First-principles data

At the r2SCAN+rVV10 level, stannite Cu2CdSiTe4 (I-42m) shows a wavenumber shift per unit pressure of the highest-lying mode of 7.8 cm-1/GPa, a Gruneisen parameter of the highest phonon mode of 1.25, a minimum of −∂ln ωi/∂ln V over modes with ωi ≥ 50 cm-1 of -0.2 and a bulk modulus (K) of 57 GPa. According to r2SCAN+rVV10, CoPo2 (P-3m1) has a volumetric mass density of 10.50 g/cc, an energy relative to competing phases of 65 meV atom⁻¹, a crystal binding energy relative to isolated atoms of 3.23 eV per atom and an electronic density of states at the Fermi level N(EF) of 0.43 per eV per atom. According to r²SCAN, Zr5CuBi3 (11-20) (P6_3/mcm) (terminated by Zr over 2 Bi) has an E_vac − EF of 3.9 eV. At the PET-OMat-S (machine-learned potential) level, α-cobalt (P6_3/mmc) (+1.5% [1-100]/[0001] shear strain) shows a lowest zone-centre optic mode frequency (negative when imaginary) of 152.8 1/cm. According to HSE06+D3(BJ), InNbS3 (P2_1/m) (-0.5% biaxial strain parallel to (100)) has an electronic DOS in a window of about ±0.2 eV centered on the Fermi energy of 0.144 states/eV per atom. At the r²SCAN level, CsLiZnS2 (I-4m2) shows a formation energy relative to the convex hull of 0.0 meV atom⁻¹, a crystal binding energy relative to isolated atoms of 3.27 eV per atom and a volumetric mass density of 3.86 g/cc. At the r²SCAN level, ordered AgGa0.5Al0.5O2 (I-4) (300 K) shows a phonon frequency at which cumulative κ_lat reaches 50% of the total of 58 1/cm and a phonon frequency at which cumulative κ_lat reaches 90% of the total of 262 1/cm. According to r²SCAN, Ti3CrC2As2 (P3m1) has a Vzz at the Cr nucleus of 1.06 ×10²¹ V/m², a (Vxx − Vyy)/Vzz at the Cr site of 0.93, a Cr quadrupolar coupling magnitude of 3.86 MHz and a frequency of the uppermost Cr NQR line of 2.19 MHz. At the r²SCAN level, BaAl5 (P6/mmm) shows a real permittivity ε′ at 633 nm of -9.1 and an Im(ε) at 633 nm of 28. At the r2SCAN+rVV10 level, barium disulfide (C2/c) shows a S quadrupolar coupling magnitude of 44.9 MHz and a frequency of the uppermost S NQR line of 22.5 MHz. According to r2SCAN+rVV10 with HSE06 band edges, the orthorhombic Bi2O2S (021)/rhombohedral RbYS2 (0001) interface has a valence band discontinuity ΔEv (positive if higher in Bi2O2S) of -0.80 eV. At the r²SCAN level, Mg2InC (P-3) shows a volumetric mass density of 3.44 g/cc, an energy relative to competing phases of 84 meV atom⁻¹, a crystal binding energy relative to isolated atoms of 3.37 eV per atom and an electronic density of states at the Fermi level N(EF) of 0.35 per eV per atom.